Calculated properties

At the r²SCAN+rVV10 level, amorphous Ge–Sb–Te (38 at.% Ge, 22 at.% Sb and 40 at.% Te) (remark: a learned potential made the glass) shows a harmonic vibrational heat capacity per unit mass at 100 K of 0.184 J/g·K, a harmonic vibrational heat capacity per unit mass at 150 K of 0.209 J/g·K, a harmonic vibrational heat capacity per unit mass at 200 K of 0.220 J/g·K, a harmonic vibrational heat capacity per unit mass at 250 K of 0.226 J/g·K, a harmonic vibrational heat capacity per unit mass at 300 K of 0.229 J/g·K and a harmonic vibrational heat capacity per unit mass at 400 K of 0.232 J/g·K.